{"formula": "Sb2Se8I", "sg": "No. 97", "xc": "PET-OMat-S (machine-learned potential)", "volume of the unit cell (44 atoms) [Å³]": 1329}